Computed values

Compound	Symmetry	Functional	Formation enthalpy [eV atom⁻¹]	experiment
Be5PdRh4	P4/mmm, No. 123	DFT-r2SCAN	-0.7	-
Sb2(SO4)3	R-3	DFT-r2SCAN	-1.4	Sb2(SO4)3 (P21/c): formation enthalpy = -1.467 eV/atom (298 K)